| Formula | Symmetry | Theory | Result |
|---|---|---|---|
| KNbO2 | P-62m | r²SCAN | V/N 13 Å^3/atom |
| PrPt3B | P4mm | HSE | intrinsic Seebeck coefficient at 300 K 0 μV K⁻¹; intrinsic Seebeck coefficient at 600 K 1 μV K⁻¹; intrinsic Seebeck coefficient at 900 K 1 μV K⁻¹ |